compound, symmetry, method, CIELAB lightness L*, a*, CIELAB yellow-blue coordinate b*, chroma C*
LiPt6W, "P4/mmm, No. 123", r²SCAN, 84, 1, -2, 3